Computed values

GGA-PBEsol gives RhNi₂TlS₄ (space group Fmm2) a V/N of 22.1 Å³ per atom.